Within r2SCAN meta-GGA, MoTe2O7 (P21/c) is found to have an isochoric specific heat at 298 K of 0.405 J/(g K). Within HSE06 hybrid DFT, PbNa3F6 (R3) is found to have a sizes of the largest moments within atomic spheres (Pb) of 0.19 μB and a sizes of the largest moments within atomic spheres (F) of 0.12 μB. AlGa2Ag8 (C2/m) was studied in r2SCAN meta-GGA, where its mean Bader charge (Ag) equals -0.19 e, its mean Bader charge (Ga) equals 0.23 e and its mean Bader charge (Al) equals 1.03 e. Within HSE06 + SOC, the CdMgS (Cd fraction 0.0625)/GaAs heterojunction on GaAs(110) (remark: this method failed a lab check: barrier for electrons) is found to have an electron barrier from the first layer into the second of -0.443 eV.